Simulation summary

MnCoAl2 [I4/mmm] by r²SCAN => bulk modulus B0 140 GPa
InCuAsO4 [I-4], on the lattice of AgCuAsO4 by PBEsol+U => near-Fermi-level density of states (DOS, window half-width ≈ 0.2 eV) 0.239 states/eV per atom
Ti2Pd9Cu [P4/mmm] by r²SCAN => imaginary part of the interband dielectric function at 0.5 eV 42, imaginary part of the interband dielectric function at 0.75 eV 33, imaginary part of the interband dielectric function at 1 eV 27, imaginary part of the interband dielectric function at 1.25 eV 38, imaginary part of the interband dielectric function at 1.5 eV 50, imaginary part of the interband dielectric function at 2 eV 36
Pd3Ir2 [C2/m] by AM05 => near-Fermi-level density of states (DOS, window half-width ≈ 0.4 eV) 1.301 states/eV per atom
CrSbSe3 [Pnma], at 300 kelvin by r2SCAN+rVV10 => median phonon MFP for thermal transport 17 nm, median velocity of the phonons responsible for heat conduction 1.7 km/s, median relaxation time of heat-carrying phonons 11 ps
NbCaO3 [Pnma] by r²SCAN => bulk modulus B0 179 GPa
NiZr3P2 [Pnma] by r²SCAN => volume-normalised absorption cross-section of a small spherical particle in water over 400–700 nm 14 μm²/μm³, volume-normalised absorption cross-section of a small spherical particle in water over 700–1350 nm 5.3 μm²/μm³
Al3Sr [Pmmn] by r²SCAN => imaginary part of the interband dielectric function at 3 eV 17, imaginary part of the interband dielectric function at 5 eV 3.3
ScHCl [R-3m], electrons as charge carriers by HSE06+SOC => maximum power factor per unit relaxation time (PF/τ) at 300 K 4.7 ×10¹⁰ W/(m K² s), maximum power factor per unit relaxation time (PF/τ) at 600 K 12 ×10¹⁰ W/(m K² s), maximum power factor per unit relaxation time (PF/τ) at 900 K 17 ×10¹⁰ W/(m K² s)
KPH [P1] by HSE => computed band gap 2.80 eV
AlGa2Sb2As [Imm2] by HSE => computed smallest direct gap 1.297 eV, harmonic mean of the directional hole effective masses 0.147 m_e
NbCs2Se2S [C2/m] by r2SCAN+rVV10 shifted to the HSE06 gap => n∞ 2.12, clamped-ion dielectric permittivity ε(∞) 4.51, refractive index at a wavelength of 589 nm 2.32, static electronic birefringence 0.233, optical birefringence at 589 nm 0.349, direct absorption edge (α = 1 μm⁻¹) 2.09 eV